Calculated properties

| crystal | symmetry | case | method | remark | result |
|---|---|---|---|---|---|
| zuktamrurite (FeP₂) | - | (010) facet, terminated by P over Fe, from the bulk band edges | r2SCAN | - | surface ionization energy 5.94 eV |
| barium manganese iron fluoride BaMnFeF₇ | P2₁/c | (010) facet, terminated by F over F, from the bulk band edges | r2SCAN+U | - | surface ionization energy 6.26 eV |
| rock-salt CaTe | Fm3̄m | (100) facet, terminated by CaTe over CaTe, from the bulk band edges | r2SCAN+rVV10 | - | surface ionization energy 4.83 eV |
| Cr₂XeF₁₀ | P1̄ | (100) facet, terminated by F over XeF, from the bulk band edges | HSE06 | - | surface ionization energy 9.20 eV |
| CsSH | I4/m | (211) facet, terminated by H over Cs₂S₂, from the bulk band edges | r2SCAN+rVV10 | - | surface ionization energy 4.64 eV |
| lithium beryllium arsenide LiBeAs | P4/nmm | (101) facet, terminated by Li over Be, from the bulk band edges | HSE06 | - | surface ionization energy 3.62 eV |
| Ag3Au3Ge10P12 | R3m | (11-20) surface | r2SCAN | - | surface ionization energy 4.80 eV |
| Y₂MnO₄(AsO₄) | I4̄m2 | (100) facet | r2SCAN | - | surface ionization energy 6.49 eV |
| ordered AlSb₀.₅P₀.₅ | P4̄m2 | (112) facet | r2SCAN+rVV10 | - | surface ionization energy 5.32 eV |
| ordered Sn₀.₅Si₀.₅F₃ | Fm3̄m | (111) facet, terminated by a half-occupied layer of Sn over 3 F, from the bulk band edges | HSE06 | - | surface ionization energy 8.02 eV |
| InGeS₃ | - | neutral Ge_{S} (site 3 of 3) in a sheet, 30-atom cell | r2SCAN | doubtful | ionization energy 5.51 eV |
| lithium scandium sulfide LiScS₂ | R3̄m | (101̄1) facet, terminated by a half-occupied layer of Li over S, from the bulk band edges | HSE06 | - | surface ionization energy 6.02 eV |